Simulation summary

Within r2SCAN+rVV10, Na2CuSb2 (space group C2/m, No. 12) is found to have a number of electrons in occupied 3d states per Cu atom of 9.8, a mean energy of the filled copper 3d states measured from the Fermi level of -2.89 eV, a number of electrons in occupied 5s states per Sb atom of 1.7, a mean energy of the filled antimony 5s states measured from the Fermi level of -9.23 eV, a number of electrons in occupied 5p states per Sb atom of 4.0 and a mean energy of the filled antimony 5p states measured from the Fermi level of -2.46 eV.

The (1 0 0) face of NH4AsO2 (space group P21/c, No. 14) (top layer H, then NH2O) was studied in r2SCAN+rVV10, where its H surface-atom displacement along the outward normal, referenced to the slab center equals -0.19 Å.

Within rSCAN, Al3In2N5 (space group Immm) (remark: doubtful: it includes the strain energy of another functional's geometry) is found to have a formation energy from the elements of -0.66 eV atom⁻¹.

YMoC2 (space group Pnma) was studied in r²SCAN, where its C11 equals 361 GPa, its C12 equals 138 GPa, its C13 equals 133 GPa, its C22 equals 295 GPa, its C23 equals 148 GPa and its C33 equals 355 GPa.

Conduction electrons in Sr2GeO4 (space group Fddd, No. 70) was studied in r2SCAN with spin–orbit coupling, where its maximum PF/τ at room temperature equals 2.7 ×10¹⁰ W/(m K² s), its maximum PF/τ at 600 K equals 7.4 ×10¹⁰ W/(m K² s) and its maximum PF/τ at 900 K equals 13 ×10¹⁰ W/(m K² s).

SrMgSi2P4 (space group I-4, No. 82) was studied in r2SCAN shifted to the HSE06 gap, where its static index of refraction (electronic only) equals 3.00, its high-frequency dielectric constant ε∞ equals 8.99, its refractive index at 589 nm equals 3.47, its double refraction at long wavelengths equals 0.216, its birefringence value (Δn) at λ = 589 nm equals 0.265 and its direct optical absorption onset E_onset at 1 μm⁻¹ equals 2.11 eV.

Within r2SCAN with HSE06 band edges, a Ni dopant on a Nb site in Nb2O2(SO4)3 (space group Pna21, No. 33) (on the 4a site, fractional coordinates 0.12, 0.62, 0.05) is found to have a donor level (+/0) above Ev of 0.92 eV, a donor level (+/0) below Ec of 3.83 eV, an acceptor level (0/-) above Ev of 2.23 eV, an acceptor level (0/-) below Ec of 2.52 eV and a double acceptor level (-/2-) above Ev of 3.44 eV.

CsRbK2ZnSb2 (space group R3m) was studied in PBEsol, where its stiffness matrix element C13 equals 6.87 GPa, its stiffness matrix element C33 equals 29.37 GPa, its stiffness matrix element C44 equals 1.51 GPa, its isotropic Poisson ratio (VRH) equals 0.355, its polycrystalline longitudinal elastic wave velocity vl equals 2.367 km s⁻¹ and its aggregate shear-wave velocity VS equals 1.123 km s⁻¹.